Computed values

## Cu3(PO4)2 (R3)
r2SCAN results
effective hole mass parallel to the ab plane: 3.4 mₑ
m*_h,∥c: 4.4 mₑ

## triclinic C₃₀H₂₄Cl₂N₈O₂ (#2)
r2SCAN+rVV10 results
hole effective mass at 8° from the c axis: 2.4 mₑ
m_h* (13° from b): 8.8 mₑ
effective mass of holes at 6° to the bc-plane normal: 38 mₑ

## monoclinic YCrO₄F (#12)
r2SCAN results
hole effective mass at 4° from the c axis: 3.3 mₑ
effective mass of holes at 4° to the bc-plane normal: 14 mₑ

## trigonal HfZr₂Se₆ (#164)
r2SCAN+rVV10 results
effective hole mass parallel to the ab plane: 1.4 mₑ
m*_h,∥c: 0.24 mₑ